{"compound": "MgSb2I2", "space_group": "R-3m", "system": "temperature: 300, bands: hse06, carriers: holes, doping: 19", "method": "perturbation theory (r2SCAN)", "electronic permittivity, as AMSET was given it": 6.8}
{"compound": "Ga2BeTe4", "space_group": "No. 82", "method": "r2SCAN meta-GGA", "electronic permittivity, as AMSET was given it": 9.0, "electrons' deformation potential [eV]": 0.6, "peak figure of merit with electrons at 300 K for an assumed lattice": 0.37, "mobility of electrons at 300 K by AMSET along the second-best axis [cm²/(V s)]": 186, "share of polar phonons in the pure crystal's scattering of electrons at 300 K [%]": 99, "conductivity with 10¹⁹ electrons per cm³ at 300 K by AMSET [S/cm]": 215}
{"compound": "delafossite AlCuO2", "space_group": "No. 166", "system": "temperature: 300, bands: hse06, carriers: holes, doping: 19", "method": "perturbation theory (r2SCAN)", "electronic permittivity, as AMSET was given it": 5.3}
{"compound": "In2CuLiS4", "space_group": "No. 82", "method": "perturbation theory (r2SCAN)", "electronic permittivity, as AMSET was given it": 6.3}
{"compound": "GaLiO2", "space_group": "No. 122", "system": "temperature: 300, carriers: electrons, doping: 19", "method": "r2SCAN meta-GGA", "electronic permittivity, as AMSET was given it": 3.1, "static permittivity, as AMSET was given it": 6.6, "polar phonon's effective energy [meV]": 79, "longitudinal modulus, as AMSET was given it [GPa]": 162}
{"compound": "BiYBr6", "space_group": "No. 149", "system": "temperature: 300, bands: hse06, carriers: holes, doping: 19", "method": "perturbation theory (r2SCAN)", "electronic permittivity, as AMSET was given it": 3.6}
{"compound": "3R β-CuSCN", "space_group": "R3m", "system": "temperature: 300, bands: hse06, carriers: holes, doping: 19", "method": "perturbation theory (r2SCAN)", "electronic permittivity, as AMSET was given it": 4.6}